At the r2SCAN meta-GGA level, CuHf2Ru in P4/mmm, no. 123 shows a ΔE_hull of 58 meV atom⁻¹, a cohesive energy per atom of 6.19 eV atom⁻¹, a density of states at the Fermi energy of 0.66 per eV per atom, a Sommerfeld parameter γ from the bare DOS at E_F of 6.20 mJ/(mol K²), a mass density of 12.87 g/cm3 and a spin-orbit-corrected formation energy per atom of -0.470 eV atom⁻¹.